Simulation summary

When MgCo2B2 (Fddd) is calculated with r2SCAN, the optical absorption per unit volume of a small spherical particle in water between 400 and 700 nm is 16 μm²/μm³ and the optical absorption per unit volume of a small spherical particle in water between 700 and 1350 nm is 5.0 μm²/μm³.

We ran HSE06 on Si on In's site next to a vacancy of Ga in CuAu-I ordered InGaAs2 (P-4m2) (an ordered alloy) (remark: Si_In–v_Ga(0) may not be converged; Si_In–v_Ga can rearrange into a lower defect; v_Ga can rearrange into a lower defect) and found that its binding energy of the complex ((Si_In-v_Ga)^{×} from Si_In^{•} + v_Ga′, energy released on pairing) is 0.41 eV.

We ran r2SCAN on Rb3Ba4AgHf2Zr2Nb4O24 (No. 35) and found that its G is 105 GPa and its Young's modulus (Y) is 262 GPa.

We ran LAK on Bi2SbS2 (No. 12) and found that its mean atomic volume is 31.5 Å³ per atom.